In experiments on Bi2S3 (Pnma), the density is 6.78 g/cm³ (orthorhombic, 298 K) and the cohesive energy is 2.89 eV per atom (heats of formation). orthorhombic bismuth sulphide was studied in r²SCAN+rVV10, where its crystallographic density Dx equals 6.81 g/cm3, its decomposition energy ΔEd (compound minus competing phases) equals -83 meV atom⁻¹ and its cohesive energy (E_coh) equals 3.32 eV/atom.